DFT results

[r2SCAN+SOC] CuPd5Zn2 (I4/mmm, #139), same cell size and shape as Pd5Au2Cu (remark: doubtful): electronic density of states near the Fermi level (within about 0.2 eV) = 0.684 states/eV per atom
[DFT (LDA)] CoLaZn3 (Pm-3m, #221): electronic density of states near the Fermi level (within about 0.2 eV) = 0.784 states/eV per atom, largest on-site spin moment = 0.000 μB